First-principles data

compound & space group & system & method & remark & formation energy with the Fermi level at midgap [eV] \\
\hline
triclinic Au(SeO$_3$)Cl & P-1 & Co substituting for Au, 2i site at (0.0, 0.58, 0.19), in equilibrium with the host's decomposition products & r2SCAN+rVV10 with HSE06 band edges & - & 0.99 \\
monoclinic Cd$_3$Se$_2$S & Cc & Se-on-S antisite, growth conditions giving the lowest defect formation energy & r2SCAN+rVV10 with HSE06 band edges & - & -0.02 \\
tetragonal AgAl$_3$As$_2$Se$_2$ & P-4m2 & O substituting for As, growth conditions giving the lowest defect formation energy & r2SCAN with HSE06 band edges & - & 3.06 \\
SnPO3F & P21/c & O vacancy, site 4e at 0.24 0.58 0.98, in the growth that favours it most & r2SCAN+rVV10 with HSE06 band edges & further charges may be stable & 1.19 \\
AlSnSbO6 & P-31c & F on O's site, in the growth that favours it most & r2SCAN with HSE06 band edges & - & -0.22 \\
tetragonal Cd$_2$SnSiAs$_4$ & I-4 & Co substituting for Sn, growth conditions giving the lowest defect formation energy & r2SCAN+rVV10 with HSE06 band edges & - & 1.98 \\
tetragonal ordered Mg$_{0.5}$Hg$_{0.5}$Te & I-42d & F substituting for Te, growth conditions giving the lowest defect formation energy & r2SCAN+rVV10 with HSE06 band edges & - & 1.30 \\
cubic ordered CdTe$_{0.75}$Se$_{0.25}$ & P-43m & Li substituting for Cd, growth conditions giving the lowest defect formation energy & r2SCAN+rVV10 with HSE06 band edges & - & 0.42 \\
rhombohedral CdGa$_4$As$_4$Se & R3m & As monovacancy, 3a site, fractional coordinates 0, 0, 0.05, growth limit where the defect forms most readily & r2SCAN with HSE06 band edges & further charges may be stable & 2.05 \\
monoclinic Tb$_3$ONSe$_2$ & C2/m & F substituting for O, growth conditions giving the lowest defect formation energy & r2SCAN with HSE06 band edges & further charges may be stable & -0.92 \\
chalcopyrite silver gallium telluride & - & Ga interstitial, growth conditions giving the lowest defect formation energy & r2SCAN+rVV10 with HSE06 band edges & - & 1.76 \\
C7H10Al3FNO12P3 & P-1 & C vacancy, site 2i at 0.08 0.24 0.3, in equilibrium with the phases into which the crystal would decompose & r2SCAN+rVV10 with HSE06 band edges & further charges may be stable & 0.43 \\
triclinic SrSi$_7$P$_{10}$ & P1 & Sr interstitial, growth conditions giving the lowest defect formation energy & r2SCAN with HSE06 band edges & further charges may be stable & 2.72 \\
orthorhombic ordered Sr$_{0.25}$Ca$_{0.75}$Te & Cmmm & Ca interstitial, growth conditions giving the lowest defect formation energy & r2SCAN+rVV10 with HSE06 band edges & further charges may be stable & 1.47 \\
double perovskite lanthanum zinc titanate & - & interstitial H atom, growth conditions giving the lowest defect formation energy & r2SCAN with HSE06 band edges & - & 1.01 \\
CaLu2O4 & Pnma & F on O's site, site 4c at 0.49 0.25 0.29, in the growth that favours it most & r2SCAN with HSE06 band edges & further charges may be stable & -1.12 \\
monoclinic AgBi$_2$Se$_3$Cl & P2$_1$/m & Cl-on-Se antisite, 2e site at (0.2, 0.25, 0.66), most favorable growth conditions for the defect & r2SCAN+rVV10 with HSE06 band edges & - & 0.06 \\
triclinic C$_{15}$H$_{15}$NO$_8$ & P-1 & H monovacancy, 2i site at (0.33, 0.85, 0.48), in equilibrium with the host's decomposition products & r2SCAN+rVV10 with HSE06 band edges & - & 2.12 \\
Ca2Sn & Pnma & Yb on Ca's site, site 4c at 0.16 0.25 0.57, in the growth that favours it most & r2SCAN with HSE06 band edges & - & -0.13 \\
orthorhombic ordered In$_{0.2}$Al$_{0.8}$Sb & Imm2 & Al-on-In antisite, growth conditions giving the lowest defect formation energy & r2SCAN+rVV10 with HSE06 band edges & - & 0.00 \\
tetragonal ordered In$_{0.5}$Al$_{0.5}$P & P-4m2 & Al monovacancy, growth conditions giving the lowest defect formation energy & r2SCAN with HSE06 band edges & - & 2.94 \\
Cu2ZnSnS4 & Pmn21 & Cu vacancy, in the growth that favours it most & r2SCAN with HSE06 band edges & - & 0.45 \\
alpha-germanium nitride & - & As substituting for Ge, 6c position, (x, y, z) = (0.08, 0.51, 0), μ$_i$ fixed by equilibrium with the crystal's decomposition products & r2SCAN with HSE06 band edges & further charges may be stable & 1.77 \\
orthorhombic CaYCuTeSe$_2$ & Cmcm & Ca monovacancy, growth conditions giving the lowest defect formation energy & r2SCAN+rVV10 with HSE06 band edges & - & 0.25 \\
triclinic AlVO$_4$ (aluminum vanadate) & P-1 & F substituting for O, most favourable growth environment for this defect, position 2i, (x, y, z) = (0.25, 0.8, 0.53) & r2SCAN with HSE06 band edges & further charges may be stable & 0.46 \\
orthorhombic La$_2$NBr$_2$F & Ibam & F-on-N antisite, growth conditions giving the lowest defect formation energy & r2SCAN with HSE06 band edges & further charges may be stable & -2.22 \\
beta-strontium aluminate & P6$_3$ & O interstitial, growth conditions giving the lowest defect formation energy & r2SCAN with HSE06 band edges & further charges may be stable & 1.90 \\
alpha-gallium telluride & - & As substituting for Te, most favourable growth environment for this defect, position 4i, (x, y, z) = (0.34, 0, 0.32) & r2SCAN+rVV10 with HSE06 band edges & - & 0.29 \\
cubic Y$_3$ScO$_6$ & Ia-3 & N substituting for O, growth conditions giving the lowest defect formation energy & r2SCAN with HSE06 band edges & further charges may be stable & 2.00 \\
LiAlSi2O6 & C2/c & Mg on Al's site, in the growth that favours it most & r2SCAN with HSE06 band edges & further charges may be stable & -0.58 \\
chalcopyrite copper gallium telluride & - & F substituting for Te, growth conditions giving the lowest defect formation energy & r2SCAN+rVV10 with HSE06 band edges & further charges may be stable & 2.16 \\
alpha-quartz SiO2 & P3221 & H on O's site, in the growth that favours it most & r2SCAN with HSE06 band edges & - & 2.27 \\